Calculated properties

Crystal  Symmetry  Functional  Result
KCr5Te4Se4  C2/m  DFT (r2SCAN)  cell volume V 698.6 Å³; number of formula units Z 2; volume per atom 24.95 Å³
tetragonal Hf-Ni-Cu compound HfNi₂Cu  I4/mmm, #139  PET-OMat-S (machine-learned potential)  cell volume V 106.3 Å³; number of formula units Z 2; volume per atom 13.29 Å³
cubic yttrium indium nitride (Y₆In₂N)  Fm-3m, #225  DFT (r2SCAN)  cell volume V (36 atoms) 916.5 Å³
orthorhombic cadmium manganese telluride (CdMnTe₂)  Pmmm, #47  DFT-PBEsol  cell volume V 99.74 Å³; number of formula units Z 1
lautite (CuAsS)  -  SevenNet-l3i5 (machine-learned potential)  cell volume V 238.3 Å³; number of atoms in the cell 12
rhombohedral sodium palladium aluminum arsenide (NaPdAl₄As₂)  R-3m, #166  DFT-PBEsol  cell volume V (hexagonal axes) 475.4 Å³; number of formula units Z 3; volume per atom 19.81 Å³
tetragonal iridium germanide (Ir₃Ge)  I4/mcm, #140  vdW-DF3-opt2  cell volume V (16 atoms) 230.1 Å³
trigonal CAS2  P-3, #147  DFT (LDA)  cell volume V 162.0 Å³; number of atoms in the cell 13
cubic Fe-Cu compound Fe₃Cu  Fm-3m, #225  revTPSS  cell volume V (Z = 4) 180.8 Å³
orcelite (Ni₅As₂)  -  DFT (r2SCAN)  cell volume V (Z = 6) 490.1 Å³
orthorhombic tin aluminum niobium oxide (Sn₂AlNbO₆)  Pmm2, #25  hybrid DFT (HSE06)  cell volume V (10 atoms) 127.9 Å³
rhombohedral GeBi₂Te₄  R3m, #160  DFT (LDA)  cell volume V (hexagonal axes, 21 atoms) 657.3 Å³